DFT results

Sc2GaAlN4 (space group No. 8)
functional: PBE
volume of the unit cell (16 atoms): 166.9 Å³

magnesium thioindate (space group No. 227)
functional: r2SCAN+rVV10
volume of the unit cell (56 atoms): 1247 Å³

Al (space group Im-3m)
functional: PET-MAD-S 1.6 (machine-learned potential)
volume of the unit cell: 32.48 Å³
number of atoms in the cell: 2

NiCu2Al (space group R-3m)
functional: PBEsol
volume of the unit cell (hexagonal axes, Z = 3): 143.4 Å³

W3V (space group No. 225)
functional: SOGGA
volume of the unit cell (Z = 4): 238.9 Å³
volume per atom: 14.93 Å³

NaLaTe2 (space group No. 166)
functional: HSE06
volume of the unit cell (hexagonal axes): 417.3 Å³
number of atoms in the cell: 12

Sr3CaAg2Sb2 (space group No. 115)
functional: HSE06
volume of the unit cell: 244.0 Å³
number of formula units Z: 1

Ba4Y2ScGaSe10 (space group No. 8)
functional: PET-OMat-S (machine-learned potential)
volume of the unit cell (Z = 2): 1100 Å³